DFT results

Compound, Symmetry, Functional, Superconducting transition temperature for μ* = 0.10 without 4f moments [K], Superconducting transition temperature for μ* = 0.16 without 4f moments [K]
SmPd₂Ge₂, I4/mmm, r²SCAN, 1.5, 0.46